{"formula": "orthorhombic ordered Ba0.8125Ca0.1875", "sg": "Amm2", "xc": "DFT (r2SCAN)", "DOS(EF) [per eV per atom]": 0.50}
{"formula": "Ca4Mg3", "sg": "P6/mmm", "xc": "DFT (r2SCAN)", "DOS(EF) [per eV per atom]": 0.84}